{"formula": "B2 YIr", "sg": "Pm-3m", "xc": "PET-OMAD-S (machine-learned potential)", "conventional cell volume [Å³]": 38.73, "number of atoms in the cell": 2}
{"formula": "tetragonal Y₂HfIn₃", "sg": "P4/mmm, No. 123", "xc": "WC", "conventional cell volume (6 atoms) [Å³]": 141.9}
{"formula": "triclinic Hf₃SnO₈", "sg": "P1̄, No. 2", "xc": "r2SCAN", "conventional cell volume (24 atoms) [Å³]": 278.2, "volume per atom [Å³]": 11.59}
{"formula": "rock-salt HfC", "sg": "Fm-3m", "xc": "PBE", "conventional cell volume (Z = 4) [Å³]": 100.6}
{"formula": "tetragonal Ba₃TiO₅", "sg": "I4/mcm, No. 140", "xc": "r2SCAN", "conventional cell volume (36 atoms) [Å³]": 635.8}
{"formula": "BaMoSe3", "sg": "P63/mmc", "xc": "PBEsol", "conventional cell volume [Å³]": 247.1, "number of formula units Z": 2}
{"formula": "AgF2", "sg": "Cmce", "xc": "r²SCANh", "conventional cell volume [Å³]": 165.8, "number of formula units Z": 4}
{"formula": "simple cubic Ge", "sg": "Pm-3m", "xc": "PW91", "conventional cell volume [Å³]": 20.59, "number of atoms in the cell": 1, "volume per atom [Å³]": 20.59}
{"formula": "PbSnZnSe3", "sg": "P3m1", "xc": "HSE06", "conventional cell volume (Z = 1) [Å³]": 197.1, "volume per atom [Å³]": 32.85}
{"formula": "tetragonal Y₂ScAlN₄", "sg": "P4mm, No. 99", "xc": "PBEsol", "conventional cell volume (8 atoms) [Å³]": 99.10}
{"formula": "orthorhombic KHfTiN₃", "sg": "Cmcm, No. 63", "xc": "HSE06", "conventional cell volume (Z = 4) [Å³]": 334.8}
{"formula": "trigonal Sn₃S₅Se", "sg": "P3m1, No. 156", "xc": "PET-OMat-S+D3(BJ) (machine-learned potential)", "conventional cell volume [Å³]": 208.7, "number of atoms in the cell": 9, "volume per atom [Å³]": 23.19}
{"formula": "tetragonal SrBrCl", "sg": "P4/nmm, No. 129", "xc": "HSE06", "conventional cell volume [Å³]": 174.0, "number of formula units Z": 2, "volume per atom [Å³]": 29.00}
{"formula": "monoclinic HfBrCl", "sg": "C2/m, No. 12", "xc": "r²SCAN+rVV10", "conventional cell volume (12 atoms) [Å³]": 279.8, "volume per atom [Å³]": 23.32}
{"formula": "orthorhombic HgCl₂ (mercuric chloride)", "sg": "Pnma, No. 62", "xc": "r2SCAN", "conventional cell volume [Å³]": 337.9, "number of formula units Z": 4}
{"formula": "orthorhombic V₂Ag₃Au₅", "sg": "Amm2, No. 38", "xc": "SevenNet-0 (machine-learned potential)", "remark": "doubtful: it relaxed to a cell whose proportions differ from the given one's by over 8%", "conventional cell volume (Z = 2) [Å³]": 341.2}
{"formula": "post-perovskite MgGeO3", "sg": "Cmcm", "xc": "MACE-MPA-0 (machine-learned potential)", "conventional cell volume [Å³]": 188.4, "number of formula units Z": 4, "volume per atom [Å³]": 9.419}
{"formula": "CaNiSb", "sg": "Pnma", "xc": "r2SCAN", "conventional cell volume [Å³]": 247.1, "number of atoms in the cell": 12}
{"formula": "fluorite-type cobalt disilicide", "sg": "Fm3̄m, No. 225", "xc": "PBE", "conventional cell volume (12 atoms) [Å³]": 155.0}
{"formula": "monoclinic Ga₂C", "sg": "C2, No. 5", "xc": "r2SCAN", "conventional cell volume [Å³]": 2284, "number of atoms in the cell": 144, "volume per atom [Å³]": 15.86}
{"formula": "triclinic InAlGaNAs₂", "sg": "P1, No. 1", "xc": "PET-OMat-S (machine-learned potential)", "conventional cell volume [Å³]": 122.5, "number of formula units Z": 1, "volume per atom [Å³]": 20.41}
{"formula": "trigonal LiSnAsF₆", "sg": "P3, No. 143", "xc": "r²SCAN+rVV10", "conventional cell volume (9 atoms) [Å³]": 132.8}
{"formula": "Rb2Au6SiGe", "sg": "R3m", "xc": "r²SCAN+SOC", "conventional cell volume (hexagonal axes) [Å³]": 715.6, "number of formula units Z": 3, "volume per atom [Å³]": 23.85}
{"formula": "orthorhombic HoCuO₃", "sg": "Pnma, No. 62", "xc": "r²SCAN+U", "conventional cell volume (40 atoms) [Å³]": 482.4}
{"formula": "PuOI", "sg": "P4/nmm", "xc": "PBEsol", "conventional cell volume (6 atoms) [Å³]": 143.4, "volume per atom [Å³]": 23.89}
{"formula": "monoclinic Lu(OH)₃ (lutetium hydroxide)", "sg": "Cc, No. 9", "xc": "r2SCAN", "conventional cell volume (28 atoms) [Å³]": 265.2}
{"formula": "hexagonal HgO (mercuric oxide)", "sg": "P6₃mc, No. 186", "xc": "MS-PBEl", "conventional cell volume [Å³]": 72.97, "number of atoms in the cell": 4}
{"formula": "hcp Ar", "sg": "P63/mmc", "xc": "r²SCAN+D3(BJ)-ATM", "conventional cell volume [Å³]": 74.67, "number of atoms in the cell": 2, "volume per atom [Å³]": 37.33}
{"formula": "rhombohedral BaSr₃O₃", "sg": "R3m, No. 160", "xc": "vdW-DF-C09", "conventional cell volume (hexagonal axes, Z = 3) [Å³]": 559.0, "volume per atom [Å³]": 26.62}
{"formula": "orthorhombic UMoO₅", "sg": "Pcca, No. 54", "xc": "r²SCAN+U", "conventional cell volume (28 atoms) [Å³]": 391.7, "volume per atom [Å³]": 13.99}
{"formula": "monoclinic ScGaO₃", "sg": "Cm, No. 8", "xc": "LDA", "conventional cell volume (Z = 4) [Å³]": 217.3}
{"formula": "TiPd2CoSi4", "sg": "Pm", "xc": "PBEsol", "conventional cell volume (8 atoms) [Å³]": 108.5}